| crystal | space group | theory | ε1 at 633 nm | Im(ε) at 633 nm |
|---|---|---|---|---|
| SrZnSn2 | P21/m | r2SCAN meta-GGA | 7.2 | 17 |
| Zr5Ru6Sb | Immm | r2SCAN meta-GGA | 13 | 22 |
| CaPd4Ga8 | I4/mmm | r2SCAN meta-GGA | -4.5 | 25 |
| YPd5Ga7 | Imm2 | r2SCAN meta-GGA | -4.8 | 17 |
| Zr2AuGa3 | Cm | r2SCAN meta-GGA | 6.5 | 20 |
| La2Pt2Au3 | C2/m | r2SCAN meta-GGA | 1.6 | 14 |
| NiPt3Al2 | Cmmm | r2SCAN meta-GGA | 0.36 | 31 |
| La2Ga2Se | R-3m | r2SCAN+rVV10 | 5.5 | 18 |
| La2Au5Al5 | Pmmm | r2SCAN meta-GGA | -4.3 | 23 |
| Sc5Al2Sn | I4/mcm | r2SCAN meta-GGA | -2.8 | 13 |
| HfTe | Pnma | r2SCAN meta-GGA | 7.3 | 14 |
| Au3ZnSb2 | I4/mmm | r2SCAN meta-GGA | -24 | 17 |